{"compound": "PdMg2O4", "space_group": "Cmmm, orthorhombic", "method": "MACE-MPA-0 (machine-learned potential)", "unit cell volume [Å³]": 159.6, "number of formula units Z": 2}
{"compound": "W5Al2", "space_group": "R-3m, rhombohedral", "method": "DFT-r2SCAN", "unit cell volume (hexagonal axes, 21 atoms) [Å³]": 327.1}